First-principles data

According to r2SCAN, tetragonal TiGeO$_4$ [I-4m2] has a gap slope with pressure of 3.0 meV/GPa, a computed gap slope with log volume of -0.61 eV, a computed least direct gap slope with log volume of -2.97 eV and a hydrostatic bulk modulus of 203 GPa.
According to r2SCAN, rhombohedral ZnSn(BO$_3$)$_2$ [R-3] has a gap slope with pressure of 47.0 meV/GPa, a computed gap slope with log volume of -7.67 eV and a hydrostatic bulk modulus of 163 GPa.
At the r²SCAN+rVV10 level, orthorhombic AgScZrSe$_4$ [Imma] shows a gap slope with pressure of -38.7 meV/GPa, a computed gap slope with log volume of 2.63 eV, a computed least direct gap slope with log volume of 2.63 eV and a hydrostatic bulk modulus of 67.8 GPa.
At the r2SCAN level, olivine Fe$_2$SiS$_4$ shows a gap slope with pressure of -24.3 meV/GPa, a computed gap slope with log volume of 1.69 eV, a computed least direct gap slope with log volume of 0.99 eV, a log moment slope with log volume of 0.22 and a hydrostatic bulk modulus of 69.5 GPa.
At the r2SCAN level, α-YbH$_2$ shows a gap slope with pressure of -4.7 meV/GPa, a computed gap slope with log volume of 0.28 eV, a computed least direct gap slope with log volume of 0.21 eV and a hydrostatic bulk modulus of 59.7 GPa. As measured, YbH2 (Pnma) has a bulk modulus of 40.2 GPa (orthorhombic Pnma, Murnaghan equation of state, high-pressure XRD).
At the r²SCAN+rVV10 level, tetragonal LiReO$_2$F$_4$ [P-42$_1$m] shows a gap slope with pressure of -6.2 meV/GPa, a computed gap slope with log volume of 0.21 eV, a computed least direct gap slope with log volume of 0.22 eV and a hydrostatic bulk modulus of 32.9 GPa.
At the r²SCAN+U level, monoclinic LaBi$_3$Mn$_8$O$_{20}$ [Pm] shows a gap slope with pressure of -2.8 meV/GPa, a computed gap slope with log volume of 0.40 eV, a computed least direct gap slope with log volume of -0.16 eV, a log moment slope with log volume of 0.31 and a hydrostatic bulk modulus of 141 GPa.
According to r²SCAN+rVV10, C22H24N4O4Zn [P-1] has a gap slope with pressure of -94.4 meV/GPa, a computed gap slope with log volume of 1.06 eV, a computed least direct gap slope with log volume of 0.94 eV and a hydrostatic bulk modulus of 11.3 GPa.
At the r²SCAN+rVV10 level, spinel Y$_2$CdSe$_4$ [Fd-3m] shows a gap slope with pressure of -13.2 meV/GPa, a computed gap slope with log volume of 0.79 eV, a computed least direct gap slope with log volume of 0.79 eV and a hydrostatic bulk modulus of 59.9 GPa.
According to r²SCAN+rVV10, C3H5KO4 [P21/c] has a gap slope with pressure of -2.8 meV/GPa, a computed gap slope with log volume of 0.06 eV, a computed least direct gap slope with log volume of 0.22 eV and a hydrostatic bulk modulus of 22.7 GPa.
According to r2SCAN, orthorhombic YRhO$_3$ [Cmcm] has a gap slope with pressure of 6.6 meV/GPa, a computed gap slope with log volume of -1.42 eV, a computed least direct gap slope with log volume of -1.42 eV and a hydrostatic bulk modulus of 215 GPa.
At the r2SCAN level, tetragonal TlSmMo$_2$O$_8$ [P4/nnc] (remark: 4f levels left out) shows a gap slope with pressure of -118 meV/GPa, a computed gap slope with log volume of 6.38 eV, a computed least direct gap slope with log volume of 6.45 eV and a hydrostatic bulk modulus of 54.2 GPa.
According to r2SCAN, trigonal YSiBO$_5$ [P3$_1$21] has a gap slope with pressure of 33.9 meV/GPa, a computed gap slope with log volume of -5.39 eV, a computed least direct gap slope with log volume of -5.39 eV and a hydrostatic bulk modulus of 159 GPa.
According to r2SCAN, cubic NbErBa2O6 [Fm-3m, #225] (remark: 4f levels left out) has a gap slope with pressure of 15.6 meV/GPa, a computed gap slope with log volume of -2.40 eV, a computed least direct gap slope with log volume of -2.40 eV and a hydrostatic bulk modulus of 154 GPa.
At the r2SCAN level, orthorhombic Co$_2$S$_3$ [Pbcn] shows a gap slope with pressure of -4.5 meV/GPa, a computed gap slope with log volume of 0.67 eV, a computed least direct gap slope with log volume of 0.49 eV and a hydrostatic bulk modulus of 148 GPa.
According to r²SCAN+rVV10, triclinic C$_{24}$H$_{26}$N$_4$Ni$_2$O$_{16}$ [P-1] has a gap slope with pressure of 17.0 meV/GPa, a computed gap slope with log volume of -0.26 eV, a computed least direct gap slope with log volume of -0.37 eV, a log moment slope with log volume of 0.01 and a hydrostatic bulk modulus of 15.2 GPa.